Compound  Symmetry  Functional  Remark  Result  experimental value
Rb4U5O16Cl2  P21/c  DFT-r2SCAN  -  energy above hull 0.0 meV/atom; cohesive energy 5.94 eV/atom; density 6.03 g/cm³; formation energy with spin-orbit coupling -3.066 eV/atom  -
GaCrVO6  P42nm  r2SCAN+U  -  energy above hull 89 meV/atom; density 5.13 g/cm³  -
NbI2Br2Cl  P-1  r2SCAN+rVV10  -  energy above hull 8 meV/atom; cohesive energy 3.25 eV/atom; density 4.50 g/cm³; formation energy with spin-orbit coupling -0.917 eV/atom  -
NaLi2AsBr6  R3  r2SCAN+rVV10  -  energy above hull 43 meV/atom; cohesive energy 2.84 eV/atom; density 3.85 g/cm³  -
CsCd(SCN)3  P21/c  DFT-r2SCAN  -  energy above hull 199 meV/atom; cohesive energy 4.53 eV/atom; density 2.81 g/cm³  -
Ag(BF4)Cl  P4/nmm  DFT-r2SCAN  -  energy above hull 49 meV/atom; cohesive energy 4.11 eV/atom; density 3.40 g/cm³  -
K3LiZr2Te6  C2/m  r2SCAN+rVV10  -  energy above hull 0.0 meV/atom; cohesive energy 3.81 eV/atom; density 4.61 g/cm³; formation energy with spin-orbit coupling -1.190 eV/atom  -
RbInTe2  I4/mcm  r2SCAN+rVV10  -  energy above hull 0.0 meV/atom; cohesive energy 3.02 eV/atom; density 5.27 g/cm³; formation energy with spin-orbit coupling -0.892 eV/atom  -
Ba4B8TeO19  Cc  DFT-r2SCAN  -  energy above hull 0.0 meV/atom; cohesive energy 6.27 eV/atom; density 4.84 g/cm³; formation energy with spin-orbit coupling -2.710 eV/atom  -
LiScPaS4  Imma  DFT-r2SCAN  -  energy above hull 46 meV/atom; cohesive energy 5.33 eV/atom; density 4.09 g/cm³; formation energy with spin-orbit coupling -1.933 eV/atom  -
Zn3TeO6  P21/c  DFT-r2SCAN  -  energy above hull 54 meV/atom; cohesive energy 3.79 eV/atom; density 6.61 g/cm³; formation energy with spin-orbit coupling -1.411 eV/atom  -
KTlSc2S4  P-6m2  DFT-r2SCAN  -  energy above hull 2 meV/atom; cohesive energy 4.66 eV/atom; density 4.15 g/cm³; formation energy with spin-orbit coupling -1.793 eV/atom  -
SrPa2S6  P-31m  r2SCAN+rVV10  -  energy above hull 17 meV/atom; cohesive energy 5.71 eV/atom; density 4.82 g/cm³; formation energy with spin-orbit coupling -1.934 eV/atom  -
HgInTeI  P3m1  r2SCAN+rVV10  -  energy above hull 23 meV/atom; cohesive energy 2.21 eV/atom; density 6.49 g/cm³; formation energy with spin-orbit coupling -0.371 eV/atom  -
Na2USiO6  P42/m  DFT-r2SCAN  -  energy above hull 0.0 meV/atom; cohesive energy 5.82 eV/atom; density 5.05 g/cm³; formation energy with spin-orbit coupling -2.910 eV/atom  Na2USiO6 (I41/acd): density 4.85 g/cm³ (single crystal)
TlSc(CO3)2  C2/c  DFT-r2SCAN  -  energy above hull 0.0 meV/atom; cohesive energy 5.87 eV/atom; density 4.66 g/cm³; formation energy with spin-orbit coupling -2.008 eV/atom  -
Pr2(C2O4)3·6H2O  P21/c  r2SCAN+rVV10  4f levels left out  energy above hull 29 meV/atom; density 2.75 g/cm³  -
Sr2HgO2I2  C2/m  r2SCAN+rVV10  -  energy above hull 0.0 meV/atom; cohesive energy 3.90 eV/atom; density 6.09 g/cm³; formation energy with spin-orbit coupling -2.003 eV/atom  -
RbGaPH  P3m1  DFT-r2SCAN  -  energy above hull 0.0 meV/atom; cohesive energy 2.80 eV/atom; density 3.64 g/cm³  -
CaMoON2  P1  DFT-r2SCAN  -  energy above hull 89 meV/atom; cohesive energy 5.49 eV/atom; density 4.86 g/cm³  -
Gd(SH)3  P63/m  DFT-r2SCAN  -  energy above hull 6 meV/atom; cohesive energy 3.79 eV/atom; density 3.77 g/cm³  -
Bi2Sn2O7  Cc  DFT-r2SCAN  -  energy above hull 0.0 meV/atom; cohesive energy 4.45 eV/atom; density 8.25 g/cm³; formation energy with spin-orbit coupling -1.541 eV/atom  -
Sr12Bi4PN3  Im-3m  r2SCAN+rVV10  -  energy above hull 39 meV/atom; cohesive energy 3.67 eV/atom; density 5.38 g/cm³; formation energy with spin-orbit coupling -1.083 eV/atom  -
Ca2YSbO6  R-3  DFT-r2SCAN  -  energy above hull 26 meV/atom; cohesive energy 5.71 eV/atom; density 4.80 g/cm³; formation energy with spin-orbit coupling -2.915 eV/atom  -